Computed values

Calculations on Y$_{6}$In$_{2}$ON (Fm$\bar{3}$m) with r2SCAN meta-GGA yield a distance to the convex hull of 0.0 meV/atom, a cohesive energy of 5.10 eV per atom, a DOS at E$_{F}$ of 0.46 per eV per atom, an unrenormalized Sommerfeld coefficient γ$_{0}$ of 10.9 mJ/(mol K²) and a theoretical density of 5.99 g cm⁻³. Calculations on Pd$_{6}$Cu$_{5}$Se (Immm) with r2SCAN meta-GGA yield a distance to the convex hull of 41 meV/atom, a cohesive energy of 4.01 eV per atom, a DOS at E$_{F}$ of 0.32 per eV per atom, an unrenormalized Sommerfeld coefficient γ$_{0}$ of 9.0 mJ/(mol K²) and a theoretical density of 10.44 g cm⁻³. Calculations on Pd3CuZn2 (P4/mmm) with r2SCAN meta-GGA yield a distance to the convex hull of 13 meV/atom, a cohesive energy of 3.66 eV per atom, a DOS at E$_{F}$ of 0.24 per eV per atom, an unrenormalized Sommerfeld coefficient γ$_{0}$ of 3.42 mJ/(mol K²) and a theoretical density of 10.41 g cm⁻³. Calculations on Yb$_{2}$CoH$_{5}$ (I4mm) with r2SCAN meta-GGA yield a distance to the convex hull of 39 meV/atom, a cohesive energy of 3.12 eV per atom, a DOS at E$_{F}$ of 0.57 per eV per atom, an unrenormalized Sommerfeld coefficient γ$_{0}$ of 10.64 mJ/(mol K²), a theoretical density of 8.32 g cm⁻³ and an energy of formation including the spin-orbit interaction of -0.568 eV per atom. With r2SCAN meta-GGA, we obtain for Zr$_{2}$NbIr (P4/mmm) a distance to the convex hull of 125 meV/atom, a cohesive energy of 6.68 eV per atom, a DOS at E$_{F}$ of 1.17 per eV per atom, an unrenormalized Sommerfeld coefficient γ$_{0}$ of 11.08 mJ/(mol K²), a theoretical density of 10.44 g cm⁻³ and an energy of formation including the spin-orbit interaction of -0.449 eV per atom. Calculations on Y2Ir5InSi2 (P4/mbm) with r2SCAN meta-GGA yield a distance to the convex hull of 52 meV/atom, a cohesive energy of 6.45 eV per atom, a DOS at E$_{F}$ of 0.29 per eV per atom, an unrenormalized Sommerfeld coefficient γ$_{0}$ of 6.9 mJ/(mol K²), a theoretical density of 12.98 g cm⁻³ and an energy of formation including the spin-orbit interaction of -0.869 eV per atom. Calculations on YIrIn$_{4}$Ga (P4/mmm) with r2SCAN meta-GGA yield a distance to the convex hull of 58 meV/atom, a cohesive energy of 3.84 eV per atom, a DOS at E$_{F}$ of 0.32 per eV per atom, an unrenormalized Sommerfeld coefficient γ$_{0}$ of 5.25 mJ/(mol K²), a theoretical density of 8.71 g cm⁻³ and an energy of formation including the spin-orbit interaction of -0.460 eV per atom. Calculations on Sr$_{2}$Pd$_{4}$AgSb$_{3}$ (P$\bar{4}$m2) with r2SCAN meta-GGA yield a distance to the convex hull of 0.0 meV/atom, a cohesive energy of 3.82 eV per atom, a DOS at E$_{F}$ of 0.44 per eV per atom, an unrenormalized Sommerfeld coefficient γ$_{0}$ of 10.4 mJ/(mol K²), a theoretical density of 7.82 g cm⁻³ and an energy of formation including the spin-orbit interaction of -0.764 eV per atom. Calculations on Mg$_{4}$PtCu$_{2}$ (R$\bar{3}$m) with r2SCAN meta-GGA yield a distance to the convex hull of 106 meV/atom, a cohesive energy of 3.20 eV per atom, a DOS at E$_{F}$ of 0.36 per eV per atom, an unrenormalized Sommerfeld coefficient γ$_{0}$ of 5.95 mJ/(mol K²), a theoretical density of 5.83 g cm⁻³ and an energy of formation including the spin-orbit interaction of -0.293 eV per atom. With r2SCAN meta-GGA, we obtain for Y3IrPtAl2Sn2 (Amm2) a distance to the convex hull of 99 meV/atom, a cohesive energy of 5.25 eV per atom, a DOS at E$_{F}$ of 0.39 per eV per atom, an unrenormalized Sommerfeld coefficient γ$_{0}$ of 8.28 mJ/(mol K²), a theoretical density of 8.06 g cm⁻³ and an energy of formation including the spin-orbit interaction of -0.920 eV per atom. With r2SCAN meta-GGA, we obtain for CuPt2RhO6 (Cmmm) a distance to the convex hull of 81 meV/atom, a cohesive energy of 4.44 eV per atom, a DOS at E$_{F}$ of 0.35 per eV per atom, an unrenormalized Sommerfeld coefficient γ$_{0}$ of 8.3 mJ/(mol K²), a theoretical density of 9.77 g cm⁻³ and an energy of formation including the spin-orbit interaction of -0.680 eV per atom. Calculations on Ta$_{2}$Nb$_{3}$B$_{6}$ (Cmmm) with r2SCAN meta-GGA yield a distance to the convex hull of 1 meV/atom, a cohesive energy of 7.43 eV per atom, a DOS at E$_{F}$ of 0.24 per eV per atom, an unrenormalized Sommerfeld coefficient γ$_{0}$ of 6.3 mJ/(mol K²), a theoretical density of 9.92 g cm⁻³ and an energy of formation including the spin-orbit interaction of -0.854 eV per atom. With r2SCAN meta-GGA, we obtain for Ba2Cu2Zn3 (C2/m) a distance to the convex hull of 47 meV/atom, a cohesive energy of 2.45 eV per atom, a DOS at E$_{F}$ of 0.58 per eV per atom, an unrenormalized Sommerfeld coefficient γ$_{0}$ of 9.59 mJ/(mol K²) and a theoretical density of 6.24 g cm⁻³. With r2SCAN meta-GGA, we obtain for LaMg$_{2}$In (F$\bar{4}$3m) a distance to the convex hull of 82 meV/atom, a cohesive energy of 2.77 eV per atom, a DOS at E$_{F}$ of 0.33 per eV per atom, an unrenormalized Sommerfeld coefficient γ$_{0}$ of 3.12 mJ/(mol K²) and a theoretical density of 4.79 g cm⁻³. Calculations on RhIrPt$_{2}$ (P4mm) with r2SCAN meta-GGA yield a distance to the convex hull of 15 meV/atom, a cohesive energy of 5.99 eV per atom, a DOS at E$_{F}$ of 1.17 per eV per atom, an unrenormalized Sommerfeld coefficient γ$_{0}$ of 11.08 mJ/(mol K²), a theoretical density of 19.44 g cm⁻³ and an energy of formation including the spin-orbit interaction of -0.012 eV per atom. With r2SCAN meta-GGA, we obtain for Ag$_{6}$Zn$_{12}$Al (R$\bar{3}$) a distance to the convex hull of 40 meV/atom, a cohesive energy of 2.03 eV per atom, a DOS at E$_{F}$ of 0.17 per eV per atom, an unrenormalized Sommerfeld coefficient γ$_{0}$ of 7.8 mJ/(mol K²) and a theoretical density of 8.24 g cm⁻³. With r2SCAN meta-GGA, we obtain for Ba3Sr4Au2 (C2/m) a distance to the convex hull of 44 meV/atom, a cohesive energy of 2.60 eV per atom, a DOS at E$_{F}$ of 0.74 per eV per atom, an unrenormalized Sommerfeld coefficient γ$_{0}$ of 15.66 mJ/(mol K²), a theoretical density of 4.10 g cm⁻³ and an energy of formation including the spin-orbit interaction of -0.357 eV per atom. Calculations on Nb$_{2}$VS$_{6}$ (C2/m) with r2SCAN+rVV10 yield a distance to the convex hull of 52 meV/atom, a cohesive energy of 5.25 eV per atom, a DOS at E$_{F}$ of 0.37 per eV per atom, an unrenormalized Sommerfeld coefficient γ$_{0}$ of 7.92 mJ/(mol K²) and a theoretical density of 3.98 g cm⁻³. Calculations on CaY$_{3}$Co$_{8}$P$_{8}$ (P4/mmm) with r2SCAN meta-GGA yield a distance to the convex hull of 0.0 meV/atom, a cohesive energy of 4.96 eV per atom, a DOS at E$_{F}$ of 0.37 per eV per atom, an unrenormalized Sommerfeld coefficient γ$_{0}$ of 17.4 mJ/(mol K²) and a theoretical density of 6.18 g cm⁻³. Calculations on WCoP$_{2}$ (P6$_{3}$/mmc) with r2SCAN meta-GGA yield a distance to the convex hull of 0.0 meV/atom, a cohesive energy of 5.37 eV per atom, a DOS at E$_{F}$ of 0.47 per eV per atom, an unrenormalized Sommerfeld coefficient γ$_{0}$ of 4.48 mJ/(mol K²), a theoretical density of 9.68 g cm⁻³ and an energy of formation including the spin-orbit interaction of -0.481 eV per atom. Calculations on Ni$_{6}$Ge$_{2}$Sb (P$\bar{6}$2m) with r2SCAN meta-GGA yield a distance to the convex hull of 115 meV/atom, a cohesive energy of 4.38 eV per atom, a DOS at E$_{F}$ of 0.32 per eV per atom, an unrenormalized Sommerfeld coefficient γ$_{0}$ of 6.75 mJ/(mol K²), a theoretical density of 9.08 g cm⁻³ and an energy of formation including the spin-orbit interaction of -0.136 eV per atom. With r2SCAN meta-GGA, we obtain for LaNi$_{3}$ZnAl (P2/m) a distance to the convex hull of 56 meV/atom, a cohesive energy of 4.23 eV per atom, a DOS at E$_{F}$ of 0.66 per eV per atom, an unrenormalized Sommerfeld coefficient γ$_{0}$ of 9.36 mJ/(mol K²) and a theoretical density of 7.26 g cm⁻³. Calculations on Y$_{2}$AsSe (R$\bar{3}$m) with r2SCAN meta-GGA yield a distance to the convex hull of 0.0 meV/atom, a cohesive energy of 5.39 eV per atom, a DOS at E$_{F}$ of 0.34 per eV per atom, an unrenormalized Sommerfeld coefficient γ$_{0}$ of 3.20 mJ/(mol K²) and a theoretical density of 5.65 g cm⁻³. With r2SCAN meta-GGA, we obtain for SrNiAl$_{3}$ (Pnma) a distance to the convex hull of 64 meV/atom, a cohesive energy of 3.85 eV per atom, a DOS at E$_{F}$ of 0.38 per eV per atom, an unrenormalized Sommerfeld coefficient γ$_{0}$ of 4.45 mJ/(mol K²) and a theoretical density of 3.97 g cm⁻³.